Computed values

crystal & space group & theory & remark & electrical conductivity per relaxation time σ/τ of the undoped material in its most conductive direction at 600 K [×10¹⁸ per Ω m s] & electrical conductivity per relaxation time σ/τ of the undoped material in its most conductive direction at 900 K [×10¹⁸ per Ω m s] & σ2/τ (undoped, 600 K) [×10¹⁸ per Ω m s] & σ2/τ (undoped, 900 K) [×10¹⁸ per Ω m s] & undoped electrical conductivity over relaxation time along the third principal axis at 600 K [×10¹⁸ per Ω m s] & undoped electrical conductivity over relaxation time along the third principal axis at 900 K [×10¹⁸ per Ω m s] \\
\hline
CuY3O6 & P-1 & r2SCAN with spin–orbit coupling & The undoped crystal's own electrons and holes change the coefficient by 10 μV/K or more up to 10¹⁸ per cm³ at 900 K, and the second set's often at heavier doping and lower temperature too. Those values hang on the gap, and on giving electrons and holes the same relaxation time. r2SCAN usually makes a gap too narrow. HSE06 gives these bands a gap of 2.26 eV & 0.00068 & 0.037 & 9.8e-05 & 0.0064 & 4.8e-05 & 0.0032 \\